First-principles data

r2SCAN+U run on Sr5Ca3Mn5Ti3O24 (space group P1) finished: unit cell volume (40 atoms) = 443.6 Å³, volume per atom = 11.09 Å³
HSE06 run on ReSSe (space group F4̄3m) finished: unit cell volume = 897.4 Å³, number of atoms in the cell = 48
PET-OMat-S (machine-learned potential) run on SrCa2N2 (space group P-3m1) finished: unit cell volume = 94.89 Å³, number of atoms in the cell = 5, volume per atom = 18.98 Å³
rVV10 run on Ti₂ReSe₂Te₄ (space group P3m1) finished: unit cell volume = 236.2 Å³, number of formula units Z = 1
HSE06 run on CaAgBi (space group P63mc) finished: unit cell volume (Z = 2) = 160.8 Å³, volume per atom = 26.81 Å³
r²SCAN run on LaIr2SnP (space group P4/nmm) finished: unit cell volume (Z = 2) = 196.7 Å³
PBEsol run on YScInN₃ (space group P3m1) finished: unit cell volume = 75.59 Å³, number of formula units Z = 1, volume per atom = 12.60 Å³
PBEsol+D3(BJ) run on rocksalt KCl finished: unit cell volume = 227.6 Å³, number of atoms in the cell = 8
r2SCAN+rVV10 run on T2-MgAl₂C₂ finished: unit cell volume = 56.75 Å³, number of atoms in the cell = 5
r²SCAN run on BaLaCu2As2 (space group P-3m1) finished: unit cell volume (Z = 1) = 139.3 Å³
r²SCAN run on Sr₂SiS₄ (space group Ama2) finished: unit cell volume (28 atoms) = 710.0 Å³, volume per atom = 25.36 Å³
r²SCAN run on IrSiTe (space group P21/c) finished: unit cell volume = 233.5 Å³, number of atoms in the cell = 12
PBE+D3(BJ) run on ReWS₂Se₂ (space group P6̄m2) finished: unit cell volume (6 atoms) = 112.0 Å³, volume per atom = 18.66 Å³
PBEsol run on HfNbC₂ (space group P4/mmm) finished: unit cell volume = 46.27 Å³, number of formula units Z = 1, volume per atom = 11.57 Å³
r²SCAN run on NpB₆ (space group Pm3̄m) finished: unit cell volume = 69.09 Å³, number of atoms in the cell = 7
r²SCAN run on ErZnAl (space group P6₃mc) finished: unit cell volume (Z = 2) = 119.6 Å³
PET-OMat-S (machine-learned potential) run on Na3NbS4 (space group I-43m) finished: unit cell volume (16 atoms) = 374.7 Å³, volume per atom = 23.42 Å³
r2SCAN+rVV10 run on AgCuMgAlSe₄ (space group I4̄) finished: unit cell volume = 378.1 Å³, number of formula units Z = 2
r²SCAN run on InGaAsSb (space group Pmm2) finished: unit cell volume = 114.9 Å³, number of formula units Z = 1
HSE06 run on Ti₃VWN₅ (space group R3m) finished: unit cell volume (hexagonal axes, Z = 3) = 277.1 Å³, volume per atom = 9.238 Å³
r2SCAN+rVV10 run on C₂₂H₂₀Mn₂N₄O₁₂P₂ (space group P1̄) finished: unit cell volume = 636.1 Å³, number of formula units Z = 1, volume per atom = 10.26 Å³
PBE run on Co2Ti2SiGe (space group P-6m2) finished: unit cell volume (6 atoms) = 82.43 Å³
non-SCC DFTB (tight binding) run on w-BN (space group P6₃mc) finished: unit cell volume (Z = 2) = 25.48 Å³
PBEsol run on ordered In₀.₂Al₀.₈N (space group Imm2) finished: unit cell volume (20 atoms) = 226.7 Å³
MACE-MPA-0 (machine-learned potential) run on NiCu₆Al (space group P4/mmm) finished: unit cell volume = 96.42 Å³, number of atoms in the cell = 8
HSE06 run on SrSn₂Te₃ (space group P3̄m1) finished: unit cell volume = 205.5 Å³, number of formula units Z = 1
TM run on Ca₂RhAl₃ (space group R3̄m) finished: unit cell volume (hexagonal axes, 18 atoms) = 347.7 Å³
PET-OMat-S (machine-learned potential) run on GeSb₂Te₄ (space group C2/m) (remark: doubtful) finished: unit cell volume = 419.9 Å³, number of atoms in the cell = 14
r²SCAN run on Li₂SrBr₄ (space group C2/m) finished: unit cell volume (14 atoms) = 407.1 Å³, volume per atom = 29.08 Å³
revPBE0+SOC run on Ga2Al2PSbAs2 (space group Fmm2) finished: unit cell volume = 766.1 Å³, number of formula units Z = 4
r²SCAN run on SrGaH5 (space group Pnma) finished: unit cell volume (28 atoms) = 352.5 Å³
r²SCAN run on VRu₃Ir₂ (space group P1) finished: unit cell volume = 326.6 Å³, number of formula units Z = 4, volume per atom = 13.61 Å³